DFT results

Compound & Symmetry & Theory & Remark & Result \\
\hline
SrIr₃B₂ & P6/mmm, hexagonal & SG4 & - & unit cell volume 81.12 Å³; number of atoms in the cell 6 \\
MnSe (manganese selenide) & P6₃/mmc, hexagonal & DFT (LDA) & not the ground state & unit-cell volume (4 atoms) 61.64 Å³ \\
Ga2Al3P3As2 & R3m & PET-MAD-S 1.6 (machine-learned potential) & - & conventional cell volume (hexagonal axes, 30 atoms) 641.1 Å³ \\
Ti6CrAl5 & P2/m & MACE-MPA-0 (machine-learned potential) & - & volume of the unit cell 190.8 Å³; number of atoms in the cell 12 \\
LiNiCr₄S₈ & F4̄3m, cubic & DFT-r2SCAN & - & unit cell volume 971.0 Å³; number of atoms in the cell 56; volume per atom 17.34 Å³ \\
CaPt2B & P6222 & DFT-r2SCAN & - & cell volume (Z = 3) 195.0 Å³ \\
rhombohedral bismuth telluride & - & GFN1-xTB (tight binding) & - & unit cell volume (hexagonal axes) 453.3 Å³; number of atoms in the cell 15; volume per atom 30.22 Å³ \\
D023 ZrAl3 & I4/mmm & SCAN & - & unit cell volume 274.9 Å³; number of atoms in the cell 16 \\